DFT results

[hybrid DFT (HSE06)] BaAuAl2Ge in I4mm: unit cell volume = 223.3 Å³, number of atoms in the cell = 10
[r2SCAN+rVV10] MnNiSn in F-43m: unit cell volume (12 atoms) = 202.4 Å³
[MACE-MPA-0 (machine-learned potential)] Cd2 O5 Zn3 in No. 44: unit cell volume = 280.8 Å³, number of formula units Z = 2
[DFT (PBEsol)] BaSrY2Se6 in Cm: unit cell volume (20 atoms) = 622.5 Å³
[r2SCAN+SOC] CaZn2 in Fd-3m: unit cell volume = 469.4 Å³, number of atoms in the cell = 24
[GFN1-xTB (tight binding)] Ni3Si in Pm-3m: unit cell volume (4 atoms) = 50.63 Å³, volume per atom = 12.66 Å³
[DFT-LDA] Hg1 Te5 Zn4 in No. 160: unit cell volume (hexagonal axes) = 876.9 Å³, number of atoms in the cell = 30
[DFT (PBE)] Si1 Ta1 Zr1 in No. 139: unit cell volume = 219.1 Å³, number of formula units Z = 4
[DFT (r2SCAN)] As2 Ca1 Co1 in No. 129: unit cell volume (8 atoms) = 152.1 Å³, volume per atom = 19.01 Å³
[r2SCAN+rVV10] Cs2RbBi in P63/mmc: unit cell volume (Z = 2) = 431.4 Å³
[r2SCAN+D3(BJ)] C6H4FNO in No. 4: unit cell volume = 259.0 Å³, number of atoms in the cell = 26, volume per atom = 9.962 Å³
[DFT (PBEsol)] Al3Co in Pm-3m: unit cell volume (4 atoms) = 53.47 Å³
[PET-OMAD-S (machine-learned potential)] Al1 Pd1 in No. 166: unit cell volume (hexagonal axes) = 84.46 Å³, number of atoms in the cell = 6
[DFT (r2SCAN)] zinc-blende SiGe: unit cell volume = 170.4 Å³, number of formula units Z = 4
[DFT (PBEsol)] C1 Ta4 in No. 221: unit cell volume = 79.07 Å³, number of formula units Z = 1
[MACE-MPA-0 (machine-learned potential)] MgSnSb2 in Ima2: unit cell volume (16 atoms) = 445.0 Å³